At the PET-OMat-S (machine-learned potential) level, orthorhombic SnGe₂S₃ [#71] shows a unit cell volume of 260.9 Å³ and a number of formula units Z of 2.
According to DFT-LDA, CO₂-I has a unit cell volume of 146.2 Å³ and a number of atoms in the cell of 12.
At the r²SCAN level, tetragonal LiCo₂MoN₄ [#121] shows a volume of the unit cell (Z = 2) of 178.4 Å³ and a volume per atom of 11.15 Å³.
At the MACE-MPA-0 (machine-learned potential) level, wurtzite AlSb shows a unit cell volume (Z = 2) of 119.8 Å³.
At the SevenNet-l3i5 (machine-learned potential) level, LaScNb2O8 [I-4] shows a volume of the unit cell (24 atoms) of 310.2 Å³.
At the r2SCAN+rVV10 level, monoclinic C₄H₉PO₄S [#7] shows a volume of the unit cell of 400.9 Å³, a number of atoms in the cell of 38 and a volume per atom of 10.55 Å³.
According to SevenNet-l3i5 (machine-learned potential), cubic Tl₃ScF₆ [#225] has a volume of the conventional unit cell (40 atoms) of 827.0 Å³.
At the HSE level, orthorhombic Y₂WN₄ [#62] shows a cell volume of 429.0 Å³, a number of atoms in the cell of 28 and a volume per atom of 15.32 Å³.
At the PBE+D2 level, orthorhombic SiO₂ [#46] shows a volume of the unit cell of 427.5 Å³ and a number of atoms in the cell of 24.
According to r²SCAN, trigonal MgGa₂C₂ [#164] has a unit cell volume of 59.35 Å³ and a number of formula units Z of 1.
According to r²SCAN, tetragonal SrMgAuGe₂ [#119] has a unit cell volume of 216.9 Å³ and a number of atoms in the cell of 10.
According to r²SCAN, orthorhombic BaAu [#63] has a unit-cell volume (Z = 4) of 269.7 Å³.